- Li2SnPbBr6 in Pm: rev-vdW-DF2 volume of the conventional unit cell (Z = 1) 313.5 Å³
- ordered Hf0.5Zr0.5Br4 in P2, No. 3: PET-OMAD-S+D3(BJ) (machine-learned potential) volume of the conventional unit cell 294.2 Å³, number of atoms in the cell 10